According to DFT-LDA, Y2GeCl2 [C2/m, no. 12] has a unit cell volume of 241.2 Å³ and a number of formula units Z of 2.
According to DFT (PBEsol), HfTiSe4 [Cmmm, no. 65] has a unit cell volume (12 atoms) of 283.3 Å³.
According to DFT (PBEsol), Ni3Pt4Cu [P4/mmm] has a unit cell volume of 103.5 Å³, a number of formula units Z of 1 and a volume per atom of 12.94 Å³.
At the DFT (r2SCAN) level, V2CoRhGe2 [Pm, no. 6] shows a unit cell volume (24 atoms) of 354.5 Å³.
At the DFT (r2SCAN) level, LaPd2Al3 [P6/mmm, no. 191] shows a unit cell volume (Z = 1) of 111.3 Å³.
According to GFN1-xTB (tight binding), AlB3P4 [Cm] has a unit cell volume of 228.1 Å³, a number of formula units Z of 2 and a volume per atom of 14.25 Å³.
According to hybrid DFT (HSE06), TaFePtPd [I-4m2, no. 119] has a unit cell volume (Z = 2) of 119.6 Å³.
At the DFT (PBEsol) level, B1 ZnO shows a unit cell volume (8 atoms) of 77.59 Å³.
At the r2SCAN+rVV10 level, Ce2AsBr2 [P-3m1, no. 164] shows a unit cell volume of 157.0 Å³ and a number of formula units Z of 1.
According to DFT (PBE), Rb2AgVSe4 [Fddd] has a unit cell volume (64 atoms) of 2091 Å³.
At the DFT (r2SCAN) level, LaCo5 [Imma, no. 74] shows a unit cell volume (Z = 4) of 351.6 Å³.
According to rev-vdW-DF2, SnTe [Cmc2_1, no. 36] has a unit cell volume (8 atoms) of 257.3 Å³.
At the DFT (PBEsol) level, KLaTiNbO6 [F-43m, no. 216] shows a unit cell volume (40 atoms) of 490.2 Å³.
According to r2SCAN+rVV10, CaNi4Sn2 [I4/mcm, no. 140] has a unit cell volume (28 atoms) of 450.0 Å³.
According to DFT (r2SCAN), In4SiS3 [Cmmm, no. 65] has a unit cell volume (16 atoms) of 351.8 Å³.
According to DFT (PBE), L12 Ag3Au [Pm-3m, no. 221] has a unit cell volume (4 atoms) of 71.92 Å³.
According to r2SCAN+D3(BJ), B2ClBr5 [Pm] has a unit cell volume of 238.9 Å³ and a number of atoms in the cell of 8.
According to DFT (r2SCAN), Co3C2 [C2/m, no. 12] has a unit cell volume (Z = 16) of 793.6 Å³.
According to mBEEF, Al8In [I4/mmm, no. 139] has a unit cell volume of 307.6 Å³ and a number of atoms in the cell of 18.
According to DFT-LDA, PbTiO3 [R3m, no. 160] has a unit cell volume (hexagonal axes, 15 atoms) of 179.3 Å³.
According to DFT (PBEsol), BaNi2P2 [I4/mmm, no. 139] has a unit cell volume of 176.5 Å³ and a number of formula units Z of 2.
At the DFT (PBE) level, ZnCd3Te4 [P-43m, no. 215] shows a unit cell volume of 273.0 Å³, a number of formula units Z of 1 and a volume per atom of 34.12 Å³.
According to r2SCAN+D3(BJ), AgHgS [Ima2] has a unit cell volume of 600.6 Å³, a number of atoms in the cell of 24 and a volume per atom of 25.02 Å³.
According to r2SCAN+D3(BJ)-ATM, Zn2Cd4S5Se [P1, no. 1] has a unit cell volume (Z = 1) of 282.1 Å³ and a volume per atom of 23.51 Å³.
At the DFT (PBEsol) level, ZrInSn2 [P4/mmm, no. 123] shows a unit cell volume (Z = 1) of 91.33 Å³.
According to PET-MAD-S 1.6 (machine-learned potential), HfTaN2 [P-3m1, no. 164] has a unit cell volume (Z = 1) of 45.39 Å³.
At the DFT (r2SCAN) level, LaPt2Ge2 [I4/mmm, no. 139] shows a unit cell volume of 198.2 Å³ and a number of formula units Z of 2.
According to PET-OMat-S (machine-learned potential), Ti3Ta5C4 [P3m1, no. 156] has a unit cell volume (Z = 1) of 162.1 Å³ and a volume per atom of 13.51 Å³.
According to hybrid DFT (HSE06), KHBr2 [I4/mcm] has a unit cell volume (16 atoms) of 462.1 Å³.
According to vdW-DF3-opt2, Sc2InS [R3m, no. 160] has a unit cell volume (hexagonal axes) of 247.2 Å³, a number of formula units Z of 3 and a volume per atom of 20.60 Å³.
According to HISS, MgScAgNi [F-43m, no. 216] has a unit cell volume (16 atoms) of 272.6 Å³.
At the DFT (PBEsol) level, Mg3Na2P2S [P4/mmm, no. 123] shows a unit cell volume (Z = 1) of 150.0 Å³ and a volume per atom of 18.75 Å³.